Computed values

Hg2Al (Cmmm) was studied in DFT (PBEsol), where its volume of the conventional unit cell equals 253.2 Å³, its number of formula units Z equals 4 and its volume per atom equals 21.10 Å³.
Fe7Co (Im-3m) was studied in r2SCAN+rVV10, where its volume of the conventional unit cell equals 183.5 Å³, its number of formula units Z equals 2 and its volume per atom equals 11.47 Å³.